| Formula | Symmetry | Functional | Result |
|---|---|---|---|
| Ca4MgTe3S2 | Imm2 | mBEEF | unit-cell volume (20 atoms) 565.6 Å³ |
| PtTi₃C | Cmcm | DFT-r2SCAN | unit-cell volume (20 atoms) 282.4 Å³ |
| V₄Ta₂HfN₇ | C2/m | DFT-PBE | unit-cell volume 279.4 Å³; number of atoms in the cell 28; volume per atom 9.980 Å³ |
| Y₂LaP₃ | C2/m | r2SCAN+rVV10 | unit-cell volume (Z = 4) 584.6 Å³ |
| PrOs2 | Ama2 | r2SCAN+rVV10 | unit-cell volume (24 atoms) 453.8 Å³ |
| MoTa | C2/m | PET-OMAD-S (machine-learned potential) | unit-cell volume 196.5 Å³; number of atoms in the cell 12 |
| Ga₂Ru₈TaZr₅ | P2/m | DFT-PBEsol | unit-cell volume (16 atoms) 253.3 Å³ |
| SnSi₅ | I4̄m2 | BEEF-vdW | unit-cell volume 272.3 Å³; number of formula units Z 2; volume per atom 22.69 Å³ |
| InGa2Sb2As | Imm2 | DFT-PBEsol | unit-cell volume 340.7 Å³; number of atoms in the cell 12; volume per atom 28.39 Å³ |
| RhAl | R3̄m | DFT-PBEsol | unit-cell volume (hexagonal axes) 78.77 Å³; number of atoms in the cell 6 |
| GaBiTeO₆ | P312 | DFT-r2SCAN | unit-cell volume (9 atoms) 115.6 Å³ |
| Pb4SnSe2Te3 | I4mm | DFT-r2SCAN | unit-cell volume 651.0 Å³; number of atoms in the cell 20 |
| NdTaO4 | P2/c | DFT-HSE06 | unit-cell volume 158.6 Å³; number of atoms in the cell 12; volume per atom 13.22 Å³ |
| Al₃P₂As | P3m1 | DFT-PBEsol | unit-cell volume 127.5 Å³; number of atoms in the cell 6 |
| AlDy₂FrO₅ | R3̄c | DFT-r2SCAN | unit-cell volume (hexagonal axes, Z = 12) 1647 Å³; volume per atom 15.25 Å³ |
| Tc₂Zr | Fd3̄m | DFT-PBEsol | unit-cell volume 399.4 Å³; number of formula units Z 8 |